First-principles data

Dy3NiGaS7 (space group #173) | DFT (r2SCAN) | phonon entropy Sph(50 K): 38 J/(mol K) | phonon entropy Sph(100 K): 120 J/(mol K) | phonon entropy Sph(200 K): 265 J/(mol K) | phonon entropy Sph(298 K): 371 J/(mol K) | phonon entropy Sph(600 K): 570 J/(mol K) | phonon entropy Sph(1000 K): 720 J/(mol K)
K2Os3O5Cl7 (space group #15) | DFT (r2SCAN) | E_above_hull: 0.0 meV/atom | energy of cohesion: 4.14 eV per atom | electronic DOS g(EF): 0.09 per eV per atom | bare Sommerfeld coefficient: 3.7 mJ/(mol K²) | density ρ: 4.64 g/cm^3 | formation energy with SOC: -1.248 eV per atom